DFT results

Formula, Space group, Method, Equilibrium volume V0 from auxiliary-field QMC [Å³ per atom], AFQMC volume correction [%], Bulk modulus K calculated with AFQMC [GPa]
Zn2SiSe4, "I-42m, tetragonal", AFQMC on the volume (with the RPA's size correction), 23.64, -1.5, 47